Simulation summary

According to GGA-PBEsol, Pb4SSe2Te (I-42m) (on the lattice of Hg4SSe2Te) has an electronic density of states near the Fermi level (within about 0.2 eV) of 0.303 states/eV per atom. According to optPBE-vdW, rhombohedral PtRbF6 (R-3m, No. 166) has an electronic density of states near the Fermi level (within about 0.2 eV) of 1.493 states/eV per atom. At the r²SCAN level, V4TiC5 (R-3m) (at 3 GPa) shows an electronic density of states near the Fermi level (within about 0.2 eV) of 0.393 states/eV per atom. According to TPSS, SrCuSi (P4/nmm) (on the lattice of SrIrSi) has an electronic density of states near the Fermi level (within about 0.2 eV) of 0.477 states/eV per atom. At the GGA-PBEsol level, tetragonal InPd7 (I4/mmm, No. 139) (+1% uniaxial deformation along [100]) shows an electronic density of states near the Fermi level (within about 0.2 eV) of 1.268 states/eV per atom, a strain energy of 0.364 meV atom⁻¹ and a uniaxial tensile stress (negative in compression) of 0.732 GPa. According to GGA-PBEsol, tetragonal Al4Ru5W (P4/mmm, No. 123) (P = 5 GPa) has an electronic density of states near the Fermi level (within about 0.2 eV) of 0.706 states/eV per atom. According to r²SCAN, orthorhombic Mo2Ta2CN3 (Pmm2, No. 25) has an electronic density of states near the Fermi level (within about 0.2 eV) of 0.345 states/eV per atom. According to GGA-PBEsol, tetragonal SnTaBa2O6 (P4/mmm, No. 123) (+0.75% uniaxial deformation along [110]) has an electronic density of states near the Fermi level (within about 0.2 eV) of 0.101 states/eV per atom, a strain energy of 0.523 meV atom⁻¹ and a uniaxial tensile stress (negative in compression) of 1.548 GPa. According to GGA-PBEsol, tetragonal Cu2NiTaTi (P4/nmm, No. 129) ((110) in-plane biaxial strain of -2.4%) has an electronic density of states near the Fermi level (within about 0.2 eV) of 0.577 states/eV per atom, a strain energy of 18.30 meV atom⁻¹ and a ⟨σ∥⟩ (tension positive) of -8.755 GPa. According to DFT-LDA, tetragonal Al3Nb2 (P4/m, No. 83) has an electronic density of states near the Fermi level (within about 0.2 eV) of 0.513 states/eV per atom. According to GGA-PBEsol, monoclinic Ni6Pt2Co (C2/m, No. 12) has an electronic density of states near the Fermi level (within about 0.2 eV) of 1.356 states/eV per atom, a spin polarisation of the electronic states near the Fermi level of -69.54 % and a largest on-site spin moment of 1.815 Bohr magnetons. At the r²SCAN level, SrPdSb (I41md) shows an electronic density of states near the Fermi level (within about 0.2 eV) of 0.398 states/eV per atom. At the GGA-PBEsol level, tetragonal PdBr4 (I41md, No. 109) shows an electronic density of states near the Fermi level (within about 0.2 eV) of 0.973 states/eV per atom. At the r²SCAN level, Sr4PdAu3 (Pmm2) (+0.75% uniaxial strain along [001]) (remark: doubtful) shows an electronic density of states near the Fermi level (within about 0.2 eV) of 0.471 states/eV per atom. At the TPSS level, cubic AlGaRu2 (Fm-3m, No. 225) (using the Co2GaAl cell parameters) shows an electronic density of states near the Fermi level (within about 0.2 eV) of 0.665 states/eV per atom and a mean Fermi speed of 5.904 10⁵ m/s. At the DFT-LDA level, tetragonal Pd8Re (I4/mmm, No. 139) shows an electronic density of states near the Fermi level (within about 0.2 eV) of 1.030 states/eV per atom. At the PBEsol+SOC level, tetragonal Ga2ZnCuLa (I-4m2, No. 119) shows an electronic density of states near the Fermi level (within about 0.2 eV) of 0.407 states/eV per atom. According to SCAN+rVV10, tetragonal Cu4Cd (I4/m, No. 87) has an electronic density of states near the Fermi level (within about 0.2 eV) of 0.277 states/eV per atom. At the rMS-RPBEl level, monoclinic Pb2Ge3C (Cm, No. 8) (P = 2 GPa) shows an electronic density of states near the Fermi level (within about 0.2 eV) of 0.129 states/eV per atom. At the DFT-LDA level, HfMoN2 (P-6m2) (-0.75% biaxial strain in the (10-10) plane) shows an electronic density of states near the Fermi level (within about 0.2 eV) of 0.370 states/eV per atom. According to GGA-PBEsol, a (11-20) surface slab of TiNaS2 (~10 Å thick, outermost Na replaced by K) has an electronic density of states near the Fermi level (within about 0.2 eV) of 0.403 states/eV per atom. According to HSE, tetragonal Al2ZrSi(100) surface (I4/mmm, No. 139) (5.7 Å thick) (remark: doubtful) has an electronic density of states near the Fermi level (within about 0.2 eV) of 0.355 states/eV per atom. At the r²SCAN level, rhombohedral CuNiBa2(11-20) surface (R3m, No. 160) (6.4 Å thick) shows an electronic density of states near the Fermi level (within about 0.2 eV) of 0.575 states/eV per atom. At the r²SCAN level, tetragonal GaPt2TiSr (I-4m2, No. 119) ((001) in-plane biaxial strain of -0.5%) shows an electronic density of states near the Fermi level (within about 0.2 eV) of 0.923 states/eV per atom, a strain energy of 0.341 meV atom⁻¹ and a ⟨σ∥⟩ (tension positive) of -0.639 GPa.